Computed values

Within PET-OMAD-S (machine-learned potential), Au2O3 (Fdd2) is found to have a unit cell volume (40 atoms) of 520.3 Å³.
Sc2O3 (R-3) was studied in LDA, where its unit cell volume (hexagonal axes, Z = 6) equals 353.7 Å³.